Calculated properties

VTe3 [#63]; HSE06; calculated band gap 0.0 eV
Ni2Ru7 [#71]; PET-OMat-S (machine-learned potential); bulk modulus 268 GPa
Sr(BF4)2 [C2/m]; r2SCAN; bulk modulus 40 GPa
NpRhIr2B2 [#65]; r2SCAN; field gradient's asymmetry (B) 0.59
RbYbCl3 [#194]; HSE06; calculated least direct gap 2.61 eV; calculated band gap with spin-orbit coupling 1.98 eV; calculated least direct gap with spin-orbit coupling 1.98 eV
NdRh2P2 [P4/nmm]; r2SCAN; states at the Fermi level per eV per atom of its element (Nd 5d) 0.53; states at the Fermi level per eV per atom of its element (Rh 4d) 0.53; states at the Fermi level per eV per atom of its element (P 3p) 0.25
ordered Ga0.75Al0.25N [#8]; r2SCAN; energy of formation -0.9 eV per atom
A15 V3Au, +2.4% biaxial strain in the (001) plane, other dimensions held; OFR2 (remark: doubtful: the average over energy may be far from the value at the Fermi level itself, and can even change the other way); density of states within about 0.2 eV of the Fermi level 1.756 states/eV per atom
indium(III) phosphide, Be_In–O_P; HSE06; net spin moment (charge +2) 0 μB; net spin moment (charge 0) 0 μB
Ti4Co3IrSb4 [#215]; PBEsol; energy of formation -0.7 eV per atom
TiPtSi [Pnma], holes; r2SCAN with spin–orbit coupling (remark: The undoped crystal's own electrons and holes change the coefficient by 10 μV/K or more up to 10²¹ per cm³ at 300 K, up to 10²¹ at 600 K and up to 10²¹ at 900 K, and the second set's often at heavier doping and lower temperature too. Those values hang on the overlap, and on giving electrons and holes the same relaxation time. HSE06 gives these bands no gap); Seebeck coefficient at 300 K (doping 1e+18 per cm³) 32 μV/K; Seebeck coefficient at 300 K (doping 1e+19 per cm³) 33 μV/K; Seebeck coefficient at 300 K (doping 1e+20 per cm³) 43 μV/K; Seebeck coefficient at 300 K (doping 1e+21 per cm³) 51 μV/K
Sc5RhAg4 [#123]; r2SCAN; shear modulus 31.8 GPa; Young's modulus 86.0 GPa; Poisson ratio 0.35; density 6.57 g/cm³; hydrostatic bulk modulus 98.2 GPa; universal anisotropy index 0.93
La4Ni3In16 [P4/mmm]; r2SCAN (remark: metallic, and in good metals electrons carry most of the heat); bulk over shear modulus 2.05; longitudinal sound speed 3.77 km/s; transverse sound speed 2.05 km/s; mean sound speed 2.29 km/s; Debye temperature 236 K; minimum lattice thermal conductivity 0.53 W/(m K)
Sc4Pt3Ag [R-3m]; r2SCAN; bulk modulus 133 GPa
Ba2ZnWO6 [Fm-3m], +3.6% biaxial strain in the (110) plane; r2SCAN (remark: doubtful: two programs disagree under PBEsol); lowest optical phonon at the zone centre (negative if imaginary) 14.81 cm⁻¹
NiVO2 [#166]; HSE06; largest atomic moment 2.23 μB; magnetisation 0.00 T; lead of parallel spins over the best other order -97 meV per magnetic atom
alphaII-vanadium oxyphosphate, point defect O_i; HSE06; transition level above valence band (+2/0) 1.23 eV; transition level below conduction band (+2/0) 1.87 eV
Hf2ZrIrAu2Ga3 [#38]; r2SCAN; plasma frequency 2.74 eV; rms Fermi velocity 3.90 ×10⁵ m/s; resistivity times mean free path 27.2 ×10⁻¹⁶ Ω m²; lowest plasma frequency 1.95 eV; highest plasma frequency 3.82 eV; resistivity times mean free path along best axis 13.0 ×10⁻¹⁶ Ω m²
RbCr3F9 [P6/mmm]; HSE06; calculated gap of one spin 8.83 eV
BaPdRuSi2 [#119]; LDA; energy of formation -0.7 eV per atom
rhombohedral germanium monotelluride, point defect Sb_Ge; HSE06 (remark: further charges may be stable); transition level above valence band (+1/0) 0.73 eV; transition level below conduction band (+1/0) 0.00 eV
Fe(NH3)2PO4 [Pnma]; r2SCAN+U; density 2.49 g/cm³
KCuC2 [#123]; PBEsol; mean electron mass 0.53 electron masses
CaAuSb [P63mc]; r2SCAN; elastic constant (C11) 138 GPa; elastic constant (C12) 73.0 GPa; elastic constant (C13) 24.3 GPa; elastic constant (C33) 39.8 GPa; elastic constant (C44) 27.8 GPa